First-principles data

[rMS-RPBEl] gallium aluminum nitride (GaAl₂N₃) (P3̄m1, trigonal): unit cell volume (Z = 1) = 52.96 Å³, volume per atom = 8.827 Å³
[r2SCAN] Ta₅Ti₆NbAl₁₂ intermetallic (I4/mmm, tetragonal): cell volume (48 atoms) = 783.9 Å³
[r²SCAN+rVV10] Pd₃As₅Br₂₁ (P1̄, triclinic): unit cell volume = 1806 Å³, number of atoms in the cell = 58
[PET-OMAD-S (machine-learned potential)] Cu2S (Pn-3m): volume of the unit cell (6 atoms) = 115.7 Å³
[r²SCAN+rVV10] BaGa2Se4 (Cccm): unit cell volume (Z = 4) = 801.6 Å³, volume per atom = 28.63 Å³
[r²SCAN+D3(BJ)] hafnium titanium telluride (Hf₂TiTe₆) (C2/m, monoclinic): cell volume = 531.5 Å³, number of atoms in the cell = 18
[r2SCAN] CoPtAg₂Al₄ intermetallic (P4mm, tetragonal): unit-cell volume (8 atoms) = 116.6 Å³, volume per atom = 14.57 Å³
[r2SCAN] Lu6Zr13N20 (R-3m): cell volume (hexagonal axes, 117 atoms) = 1461 Å³